Computed values

Calculations on tetragonal CrCl₂ in P4₂/mnm (gap: HSE06, wavelength: 589, thickness: 500) with an independent-particle absorption spectrum (r2SCAN+rVV10, shifted to HSE06's gap) yield a calculated height of the onset of absorption above the band gap of 0.04 eV, a spread of the onset of absorption between polarisations of 0.00 eV, an absorption coefficient at 589 nm of 0.00 per μm, a limiting solar efficiency of a film 500 nm thick of 1.2 %, a refractive index at 589 nm of 1.97 and a birefringence at 589 nm of 0.014.
Calculations on MgCuAs in Pnma with DFT-r2SCAN yield a shear modulus of 43 GPa and a Young's modulus of 112 GPa.
Calculations on La4CuMn3O12 in P-1 with PBE+U yield a calculated band gap of 0.00 eV.
With DFT-r2SCAN, we obtain for tetragonal AgKF₄ in I4/mcm a density of 3.75 g/cm³, an energy above competing phases of -75 meV/atom and a cohesive energy of 3.13 eV/atom. Measurements on it find a density of 3.81 g/cm³ (KBrF4 type, powder, X-ray density).
Calculations on cubic perovskite HgCsCl₃ with DFT-r2SCAN yield a net magnetic moment of 0.00 μB/atom.
With LAK, we obtain for NiAs-type PtSb a calculated band gap of 0.00 eV. Experimentally, it has a band gap of 0 eV (B8_1, a metal, no gap).
Calculations on monoclinic Cr₂NiSe₃S in Cm with DFT-r2SCAN yield a density of 5.67 g/cm³, an energy above competing phases of 16 meV/atom and a cohesive energy of 3.89 eV/atom.
Calculations on rhombohedral Al₈La₃Sr in R3m with DFT-r2SCAN yield a volume of 22.6 Å³/atom.
Calculations on trirutile VTa₂O₆ with DFT-PBE yield a density of 8.03 g/cm³ and a cohesive energy of 7.12 eV/atom.
With DFT-r2SCAN, we obtain for orthorhombic PbNi₄Ac in Cmmm a net magnetic moment of 0.00 μB/atom.
With DFT-r2SCAN, we obtain for rhombohedral TaAgO₃ in R3̄ a density of 8.23 g/cm³, an energy above competing phases of 23 meV/atom and a cohesive energy of 6.08 eV/atom. In experiments on TaAgO3 (perovskite type), the density is 9.244 g/cm³ (X-ray cell volume).
Calculations on cubic Ga₂CoLi in Fm3̄m with DFT-PBEsol yield a logarithmic mean energy of the phonons that couple of 16.2 meV, a London penetration depth without defects of 37 nm, a coherence length without defects of 2088 nm and a product of λ and the phonons' mean square energy of 159 meV².
With r2SCAN+D4, we obtain for Cl2·2H2O in C2 a formation energy of -0.81 eV/atom.
With DFT-r2SCAN, we obtain for tetragonal CuAgRb₂F₆ in P4/mmm a density of 4.98 g/cm³, a cohesive energy of 3.59 eV/atom and a states at Fermi level of 0.096 per eV per atom.
With PBEsol+D3(BJ), we obtain for half-Heusler ZnLiP a mean electron effective mass of 0.31 m_e.
Calculations on InGaPSb in P3m1 with DFT-r2SCAN (remark: doubtful) yield a calculated gap between filled and empty levels of 0.000 eV.